DFT results

SrZrCo<sub>2</sub> [P4/mmm], on the lattice of CaZrCo2 by HSE06 → net spin moment 0.48 μB per atom